Compound; Functional; Remark; Result
NbIr3(111)/SnSe(100) [Pnma]; r²SCAN+rVV10 with HSE06 band edges; this method failed a lab check: a barrier's change between two metals on one substrate; "n-type SBH 0.22 eV; p-type SBH 0.76 eV"
SiO2(0001) (quartz structure)/Hf(0001) interface; r²SCAN+rVV10 with HSE06 band edges; -; n-type SBH 2.18 eV